Formula	Symmetry	Method	Constant-volume specific heat capacity at 298 K [kJ/(kg K)]
MgFe2SnO6	R3	r2SCAN+U	0.537
orthorhombic PbB4O7 (lead tetraborate)	Pmn21, No. 31	r²SCAN	0.429
MgGaAlO4	P4122	r²SCAN	0.655
orthorhombic CsH2PO2 (caesium hypophosphite)	Pnma, No. 62	r²SCAN	0.446
monoclinic Ge2SiSe4	P21/c, No. 14	r2SCAN+rVV10	0.332
monoclinic MgCoO2	P21/m, No. 11	r2SCAN+U	0.679
Ga3AlN4	P-43m	r²SCAN	0.460
rhombohedral Ti(SO4)2 (titanium disulfate)	R3, No. 146	r²SCAN	0.726
rhombohedral K2Ca(CO3)2	R-3m, No. 166	r²SCAN	0.781
orthorhombic Na3AgO2	Ibam, No. 72	r²SCAN	0.634
rhombohedral MgZnTi2O6	R3, No. 146	r²SCAN	0.660
rhombohedral BaNi2V2O8 (barium nickel vanadate)	R-3, No. 148	r2SCAN+U	0.502